Calculated properties

La3Ga5O12 [Ia-3d] was studied in r2SCAN, where its La 5d orbital occupancy per atom equals 1.1, its mean energy of the filled lanthanum 5d states measured from the valence band edge equals -2.26 eV, its La 4f orbital occupancy per atom equals 0.2, its mean energy of the filled lanthanum 4f states measured from the valence band edge equals -1.32 eV, its Ga 4s orbital occupancy per atom equals 0.5 and its mean energy of the filled gallium 4s states measured from the valence band edge equals -5.29 eV. Mg30CoCrO32 [P4/mmm] was studied in r2SCAN+U, where its Co 3d orbital occupancy per atom equals 7.9, its mean energy of the filled cobalt 3d states measured from the valence band edge equals -0.73 eV, its Cr 3d orbital occupancy per atom equals 4.1, its mean energy of the filled chromium 3d states measured from the valence band edge equals -4.86 eV, its O 2p orbital occupancy per atom equals 5.5 and its mean energy of the filled oxygen 2p states measured from the valence band edge equals -5.34 eV. Within r2SCAN+rVV10, Ag2Cd3Cl8 [C2/m] is found to have an Ag 4d orbital occupancy per atom of 9.9, a mean energy of the filled silver 4d states measured from the valence band edge of -1.58 eV, a Cd 4d orbital occupancy per atom of 10, a mean energy of the filled cadmium 4d states measured from the valence band edge of -7.19 eV, a Cl 3p orbital occupancy per atom of 5.6 and a mean energy of the filled chlorine 3p states measured from the valence band edge of -2.31 eV. VCr2Mn [F-43m] was studied in r2SCAN, where its V 3d orbital occupancy per atom equals 3.9, its V 3d-band center vs. EF (occupied states) equals -1.79 eV, its Cr 3d orbital occupancy per atom equals 5.1, its Cr 3d-band center vs. EF (occupied states) equals -2.32 eV, its Mn 3d orbital occupancy per atom equals 5.7 and its Mn 3d-band center vs. EF (occupied states) equals -2.82 eV. Tl5AsS4Cl2 [Amm2] was studied in r2SCAN+rVV10, where its S 3p orbital occupancy per atom equals 4.5, its mean energy of the filled sulfur 3p states measured from the valence band edge equals -2.31 eV, its Cl 3p orbital occupancy per atom equals 5.4 and its mean energy of the filled chlorine 3p states measured from the valence band edge equals -2.45 eV. K3Na4Si3(BF4)F18 [Imm2] was studied in r2SCAN, where its F 2p orbital occupancy per atom equals 5.7 and its mean energy of the filled fluorine 2p states measured from the valence band edge equals -1.95 eV. Within r2SCAN, Cu4Zn2Ge [Cmmm] is found to have a Cu 3d orbital occupancy per atom of 9.8, a Cu 3d-band center vs. EF (occupied states) of -3.26 eV, a Zn 3d orbital occupancy per atom of 10, a Zn 3d-band center vs. EF (occupied states) of -7.54 eV, a Ge 4s orbital occupancy per atom of 1.6 and a Ge 4s-band center vs. EF (occupied states) of -8.55 eV. Within r2SCAN, CaAuZn2Ga [Imm2] is found to have an Au 5d orbital occupancy per atom of 9.7, an Au 5d-band center vs. EF (occupied states) of -5.03 eV, a Zn 3d orbital occupancy per atom of 10, a Zn 3d-band center vs. EF (occupied states) of -7.53 eV, a Ga 4s orbital occupancy per atom of 1.6 and a Ga 4s-band center vs. EF (occupied states) of -6.29 eV. Within r2SCAN+rVV10, La2YBi3 [P-3m1] is found to have a La 5d orbital occupancy per atom of 2.0, a La 4f orbital occupancy per atom of 0.2, a La 4f-band center vs. EF (occupied states) of -1.25 eV, an Y 4d orbital occupancy per atom of 1.9, a Bi 6s orbital occupancy per atom of 1.6 and a Bi 6s-band center vs. EF (occupied states) of -10.40 eV. alpha-Sr2VO4 was studied in r2SCAN+U, where its V 3d orbital occupancy per atom equals 2.9, its mean energy of the filled vanadium 3d states measured from the valence band edge equals -3.99 eV, its O 2p orbital occupancy per atom equals 5.1 and its mean energy of the filled oxygen 2p states measured from the valence band edge equals -3.61 eV. Ca3Au7Si4 [Imm2] was studied in r2SCAN, where its Au 5d orbital occupancy per atom equals 9.7, its Au 5d-band center vs. EF (occupied states) equals -5.09 eV, its Si 3p orbital occupancy per atom equals 3.3 and its Si 3p-band center vs. EF (occupied states) equals -3.72 eV. Within r2SCAN, KSeO3F [P-3m1] is found to have a K 3p orbital occupancy per atom of 6.0, a mean energy of the filled potassium 3p states measured from the valence band edge of -10.44 eV, a Se 4p orbital occupancy per atom of 1.4, a mean energy of the filled selenium 4p states measured from the valence band edge of -5.01 eV, an O 2p orbital occupancy per atom of 4.9 and a mean energy of the filled oxygen 2p states measured from the valence band edge of -1.79 eV. Within r2SCAN+rVV10, Rb3IBrF [C2/m] is found to have a Rb 4p orbital occupancy per atom of 6.0, a mean energy of the filled rubidium 4p states measured from the valence band edge of -8.97 eV, an I 5p orbital occupancy per atom of 5.7, a mean energy of the filled iodine 5p states measured from the valence band edge of -0.26 eV, a Br 4p orbital occupancy per atom of 5.8 and a mean energy of the filled bromine 4p states measured from the valence band edge of -0.84 eV. Within r2SCAN, NiHf2S4 [Cm] is found to have a Ni 3d orbital occupancy per atom of 8.9, a mean energy of the filled nickel 3d states measured from the valence band edge of -1.84 eV, a Hf 5d orbital occupancy per atom of 2.8, a S 3p orbital occupancy per atom of 4.6 and a mean energy of the filled sulfur 3p states measured from the valence band edge of -4.43 eV. Zr4Ta2Ga3C3 [C2/c] was studied in r2SCAN, where its Ga 4p orbital occupancy per atom equals 2.2, its Ga 4p-band center vs. EF (occupied states) equals -2.52 eV, its C 2p orbital occupancy per atom equals 3.3 and its C 2p-band center vs. EF (occupied states) equals -3.86 eV. Na2Cu(AsO4)(CO3) [P21/m] was studied in r2SCAN, where its As 4p orbital occupancy per atom equals 1.2, its mean energy of the filled arsenic 4p states measured from the valence band edge equals -4.57 eV, its O 2p orbital occupancy per atom equals 4.9 and its mean energy of the filled oxygen 2p states measured from the valence band edge equals -2.65 eV. Within r2SCAN, ZrTa5C6 [C2/m] is found to have a Zr 4d orbital occupancy per atom of 2.9, a Ta 5d orbital occupancy per atom of 3.7, a C 2p orbital occupancy per atom of 3.4 and a C 2p-band center vs. EF (occupied states) of -4.70 eV. Within r2SCAN+rVV10, Cs5HgBi2 [C2/c] is found to have a Bi 6p orbital occupancy per atom of 4.6 and a mean energy of the filled bismuth 6p states measured from the valence band edge of -1.32 eV. Li5PuO6 [C2/m] was studied in r2SCAN+U, where its Pu 6d orbital occupancy per atom equals 1.8, its mean energy of the filled plutonium 6d states measured from the valence band edge equals -3.58 eV, its Pu 5f orbital occupancy per atom equals 4.7, its mean energy of the filled plutonium 5f states measured from the valence band edge equals -1.91 eV, its O 2p orbital occupancy per atom equals 4.8 and its mean energy of the filled oxygen 2p states measured from the valence band edge equals -2.09 eV. Within r2SCAN+rVV10, Ba2OTe [P4/nmm] is found to have a Ba 5p orbital occupancy per atom of 5.9, a mean energy of the filled barium 5p states measured from the valence band edge of -11.77 eV, an O 2p orbital occupancy per atom of 5.4, a mean energy of the filled oxygen 2p states measured from the valence band edge of -1.35 eV, a Te 5s orbital occupancy per atom of 1.9 and a mean energy of the filled tellurium 5s states measured from the valence band edge of -9.18 eV. Within r2SCAN, Yb(NH2)2 [I41/amd] is found to have an Yb 5d orbital occupancy per atom of 0.9, an Yb 5d-band center vs. EF (occupied states) of -6.14 eV, an Yb 4f orbital occupancy per atom of 13.8, an Yb 4f-band center vs. EF (occupied states) of -0.30 eV, a N 2p orbital occupancy per atom of 4.3 and a N 2p-band center vs. EF (occupied states) of -6.71 eV. Within r2SCAN, Ti3TaN [C2/m] is found to have a Ti 3d orbital occupancy per atom of 2.8, a Ti 3d-band center vs. EF (occupied states) of -1.84 eV, a Ta 5d orbital occupancy per atom of 4.1, a Ta 5d-band center vs. EF (occupied states) of -1.87 eV, a N 2p orbital occupancy per atom of 4.2 and a N 2p-band center vs. EF (occupied states) of -5.40 eV. ZrTi2ZnN [P4/mmm] was studied in r2SCAN, where its Zr 4d orbital occupancy per atom equals 3.2, its Zr 4d-band center vs. EF (occupied states) equals -2.19 eV, its Ti 3d orbital occupancy per atom equals 2.8, its Ti 3d-band center vs. EF (occupied states) equals -1.88 eV, its Zn 3d orbital occupancy per atom equals 9.9 and its Zn 3d-band center vs. EF (occupied states) equals -7.12 eV. Within r2SCAN, BaRuPoO6 [P312] is found to have an O 2p orbital occupancy per atom of 4.9 and a mean energy of the filled oxygen 2p states measured from the valence band edge of -3.09 eV. Within r2SCAN+rVV10, Rb2SnAs2S6 [P-3] is found to have a Rb 4p orbital occupancy per atom of 6.0, a mean energy of the filled rubidium 4p states measured from the valence band edge of -10.19 eV, a Sn 5s orbital occupancy per atom of 1.2, a mean energy of the filled tin 5s states measured from the valence band edge of -7.91 eV, a Sn 5p orbital occupancy per atom of 2.0 and an As 4s orbital occupancy per atom of 1.7. Within r2SCAN+rVV10, Ag2MgBr4 [I-42m] is found to have an Ag 4d orbital occupancy per atom of 9.9, a mean energy of the filled silver 4d states measured from the valence band edge of -2.02 eV, a Br 4p orbital occupancy per atom of 5.6 and a mean energy of the filled bromine 4p states measured from the valence band edge of -2.40 eV. Within r2SCAN+rVV10, Y8Ge3Se3S [R-3m] is found to have a Se 4p orbital occupancy per atom of 4.6, a Se 4p-band center vs. EF (occupied states) of -4.57 eV, a S 3p orbital occupancy per atom of 4.7 and a S 3p-band center vs. EF (occupied states) of -4.94 eV. NiCuZn [C2/c] was studied in r2SCAN, where its Ni 3d orbital occupancy per atom equals 9.0, its Ni 3d-band center vs. EF (occupied states) equals -1.52 eV, its Cu 3d orbital occupancy per atom equals 9.8, its Cu 3d-band center vs. EF (occupied states) equals -3.17 eV, its Zn 3d orbital occupancy per atom equals 10 and its Zn 3d-band center vs. EF (occupied states) equals -7.54 eV. Within r2SCAN+rVV10, CrTeBr [P3m1] is found to have a Cr 3d orbital occupancy per atom of 4.8, a mean energy of the filled chromium 3d states measured from the valence band edge of -2.06 eV, a Te 5s orbital occupancy per atom of 1.8, a mean energy of the filled tellurium 5s states measured from the valence band edge of -10.78 eV, a Te 5p orbital occupancy per atom of 4.3 and a mean energy of the filled tellurium 5p states measured from the valence band edge of -2.24 eV. RbFeP2O7 [P21/c] was studied in r2SCAN+U, where its Rb 4p orbital occupancy per atom equals 6.0, its mean energy of the filled rubidium 4p states measured from the valence band edge equals -8.30 eV, its Fe 3d orbital occupancy per atom equals 5.6, its mean energy of the filled iron 3d states measured from the valence band edge equals -5.73 eV, its P 3p orbital occupancy per atom equals 1.1 and its mean energy of the filled phosphorus 3p states measured from the valence band edge equals -5.24 eV. GdPtGe2 [Immm] was studied in r2SCAN, where its Gd 5d orbital occupancy per atom equals 2.2, its Gd 5d-band center vs. EF (occupied states) equals -3.08 eV, its Gd 4f orbital occupancy per atom equals 7.1, its Gd 4f-band center vs. EF (occupied states) equals -5.63 eV, its Pt 5d orbital occupancy per atom equals 8.9 and its Pt 5d-band center vs. EF (occupied states) equals -4.33 eV. Within r2SCAN+rVV10, Rb2Sc2As2O [I4/mmm] is found to have an As 4p orbital occupancy per atom of 4.4, a mean energy of the filled arsenic 4p states measured from the valence band edge of -1.48 eV, an O 2p orbital occupancy per atom of 5.0 and a mean energy of the filled oxygen 2p states measured from the valence band edge of -4.64 eV.